Computed values

According to Boltzmann equation in the hybrid HSE06, tetragonal lanthanum orthoarsenate (I4$_{1}$/a, #88) has a share of the lattice thermal conductivity that is tunnelling between modes at 300 K by the Boltzmann equation in HSE06 of 4.33 %, a ratio of the best direction's lattice thermal conductivity to the worst's at 300 K by the Boltzmann equation in HSE06 of 1.43, a lattice thermal conductivity in its worst direction at 300 K by the Boltzmann equation in HSE06 of 4.53 W/(m K), a mean width of the phonons, as a share of their frequency, at 300 K by the Boltzmann equation in HSE06 of 1.33 % and a mean lattice thermal conductivity in HSE06 at 300 K of 5.83 W/(m K).

At the Boltzmann equation in the hybrid HSE06 level, rhombohedral Al$_{3}$CoO$_{6}$ (R3, #146) shows a share of the lattice thermal conductivity that is tunnelling between modes at 300 K by the Boltzmann equation in HSE06 of 0.75 %, a ratio of the best direction's lattice thermal conductivity to the worst's at 300 K by the Boltzmann equation in HSE06 of 1.07, a lattice thermal conductivity in its worst direction at 300 K by the Boltzmann equation in HSE06 of 35.65 W/(m K), a mean width of the phonons, as a share of their frequency, at 300 K by the Boltzmann equation in HSE06 of 0.59 % and a mean lattice thermal conductivity in HSE06 at 300 K of 36.5 W/(m K).

At the Boltzmann equation in the hybrid HSE06 level, rhombohedral ZnHgO$_{2}$ (R-3m, #166) shows a share of the lattice thermal conductivity that is tunnelling between modes at 300 K by the Boltzmann equation in HSE06 of 3.15 %, a ratio of the best direction's lattice thermal conductivity to the worst's at 300 K by the Boltzmann equation in HSE06 of 2.11, a lattice thermal conductivity in its worst direction at 300 K by the Boltzmann equation in HSE06 of 5.08 W/(m K), a mean width of the phonons, as a share of their frequency, at 300 K by the Boltzmann equation in HSE06 of 4.70 %, a mean lattice thermal conductivity at 300 K by the Boltzmann equation in HSE06 of 6.96 W/(m K) and a mean lattice thermal conductivity in HSE06 at 300 K in grains of 20 nm of 3.44 W/(m K).

At the Boltzmann equation in the hybrid HSE06 level, tetragonal Y$_{2}$VO$_{8}$As (I-4m2, #119) shows a share of the lattice thermal conductivity that is tunnelling between modes at 300 K by the Boltzmann equation in HSE06 of 4.84 %, a ratio of the best direction's lattice thermal conductivity to the worst's at 300 K by the Boltzmann equation in HSE06 of 1.43, a lattice thermal conductivity in its worst direction at 300 K by the Boltzmann equation in HSE06 of 7.75 W/(m K), a mean width of the phonons, as a share of their frequency, at 300 K by the Boltzmann equation in HSE06 of 1.60 % and a mean lattice thermal conductivity in HSE06 at 300 K of 8.85 W/(m K).

According to Boltzmann equation in the hybrid HSE06, tetragonal AlGa$_{3}$P$_{4}$ (I-42m, #121) has a share of the lattice thermal conductivity that is tunnelling between modes at 300 K by the Boltzmann equation in HSE06 of 0.19 %, a ratio of the best direction's lattice thermal conductivity to the worst's at 300 K by the Boltzmann equation in HSE06 of 1.01, a lattice thermal conductivity in its worst direction at 300 K by the Boltzmann equation in HSE06 of 57.99 W/(m K), a mean width of the phonons, as a share of their frequency, in HSE06 at 300 K of 0.6 % and a mean lattice thermal conductivity in HSE06 at 300 K of 58.25 W/(m K).

At the Boltzmann equation in the hybrid HSE06 level, tetragonal Zn$_{2}$GeSiAs$_{4}$ (I-4, #82) shows a share of the lattice thermal conductivity that is tunnelling between modes at 300 K by the Boltzmann equation in HSE06 of 0.52 %, a ratio of the best direction's lattice thermal conductivity to the worst's at 300 K by the Boltzmann equation in HSE06 of 1.01, a lattice thermal conductivity in its worst direction at 300 K by the Boltzmann equation in HSE06 of 19.16 W/(m K), a mean width of the phonons, as a share of their frequency, at 300 K by the Boltzmann equation in HSE06 of 0.55 % and a mean lattice thermal conductivity in HSE06 at 300 K of 19.2 W/(m K).

According to Boltzmann equation in the hybrid HSE06, MgP4 (P21/c) has a share of the lattice thermal conductivity that is tunnelling between modes at 300 K by the Boltzmann equation in HSE06 of 2.00 %, a ratio of the best direction's lattice thermal conductivity to the worst's at 300 K by the Boltzmann equation in HSE06 of 1.54, a lattice thermal conductivity in its worst direction at 300 K by the Boltzmann equation in HSE06 of 6.07 W/(m K), a mean width of the phonons, as a share of their frequency, in HSE06 at 300 K of 1.0 % and a mean lattice thermal conductivity in HSE06 at 300 K of 7.77 W/(m K).